DFT results

Q: What does r2SCAN with spin–orbit coupling give for thortveitite-type Mg2As2O7 in C2/m?
A: The valence-band spin splitting is 0.00 meV, the valence-band spin-splitting strength α$_{v}$ is 0.00 eV Å, the energy separation of the spin-split conduction bands is 0.00 meV and the spin-splitting coefficient α for conduction electrons is 0.00 eV Å.

Q: What does r2SCAN with spin–orbit coupling give for C16H13N3S2 in P21?
A: The valence-band spin splitting is 0.00 meV and the energy separation of the spin-split conduction bands is 0.00 meV.

Q: What does r2SCAN with spin–orbit coupling give for K$_{2}$CaZr$_{3}$O$_{8}$ in R3m, rhombohedral?
A: The valence-band spin splitting is 1 meV and the energy separation of the spin-split conduction bands is 0.00 meV.

Q: What does r2SCAN with spin–orbit coupling give for Ba(AsF$_{6}$)$_{2}$ in P1, triclinic?
A: The valence-band spin splitting is 3 meV and the energy separation of the spin-split conduction bands is 0.00 meV.

Q: What does r2SCAN with spin–orbit coupling give for PbIBr$_{2}$ in C2/m, monoclinic?
A: The valence-band spin splitting is 0.00 meV, the valence-band spin-splitting strength α$_{v}$ is 0.00 eV Å, the energy separation of the spin-split conduction bands is 0.00 meV and the spin-splitting coefficient α for conduction electrons is 0.00 eV Å.

Q: What does r2SCAN with spin–orbit coupling give for C$_{8}$H$_{6}$O$_{2}$N$_{2}$S$_{4}$ in P$\bar{1}$, triclinic?
A: The valence-band spin splitting is 0.00 meV, the valence-band spin-splitting strength α$_{v}$ is 0.00 eV Å, the energy separation of the spin-split conduction bands is 0.00 meV and the spin-splitting coefficient α for conduction electrons is 0.00 eV Å.

Task: estimate the r2SCAN with spin–orbit coupling result for NaLiNb$_{2}$Te$_{4}$ in P$\bar{3}$m1, trigonal.
Answer: valence-band spin splitting 0.00 meV, valence-band spin-splitting strength α$_{v}$ 0.00 eV Å, energy separation of the spin-split conduction bands 0.00 meV and spin-splitting coefficient α for conduction electrons 0.00 eV Å

Task: estimate the r2SCAN with spin–orbit coupling result for Sc$_{2}$CrH$_{6}$ in Fm$\bar{3}$m, cubic.
Answer: valence-band spin splitting 0.00 meV, valence-band spin-splitting strength α$_{v}$ 0.00 eV Å, energy separation of the spin-split conduction bands 0.00 meV and spin-splitting coefficient α for conduction electrons 0.00 eV Å